Simulation summary

Q: What does SevenNet-l3i5 (machine-learned potential) give for Cr2Rh (space group Fd-3m)?
A: The volume of the conventional unit cell is 307.9 Å³, the number of formula units Z is 8 and the volume per atom is 12.83 Å³.

Q: What does r²SCAN give for Ta6Ni8Os8Si7 (space group Fm-3m)?
A: The volume of the conventional unit cell (116 atoms) is 1535 Å³ and the volume per atom is 13.23 Å³.